r²SCAN predicts that SrBeI₄ (I4₁/a, #88) has a shear modulus of 10 GPa and a Young's modulus of 25 GPa. r²SCAN gives Hf6MnIn2 (P-62m) a shear modulus of 55.8 GPa, a Young's modulus of 142 GPa, a Poisson ratio of 0.27, a density of 11.8 g/cm³, a hydrostatic bulk modulus of 105 GPa and a universal anisotropy index of 0.24. r2SCAN+rVV10 predicts that LaOS (Cmce) has a shear modulus of 44 GPa and a Young's modulus of 115 GPa. r²SCAN gives NaSr₄O₄F (I4/m, #87) a shear modulus of 47 GPa and a Young's modulus of 118 GPa. r²SCAN predicts that TiMnFeCo (F4̄3m, #216) has a shear modulus of 55 GPa and a Young's modulus of 143 GPa. r2SCAN+rVV10 predicts that C₃H₉ClN₄O₇ (P1̄, #2) has a shear modulus of 8.1 GPa, a Young's modulus of 21.2 GPa, a Poisson ratio of 0.30, a density of 1.80 g/cm³, a hydrostatic bulk modulus of 17.0 GPa and a universal anisotropy index of 1.8. r²SCAN gives Ta₆Mo₅Pt (Immm, #71) a shear modulus of 107 GPa and a Young's modulus of 280 GPa. r2SCAN+rVV10 gives GaSiSe (R-3m) a shear modulus of 26 GPa and a Young's modulus of 64 GPa.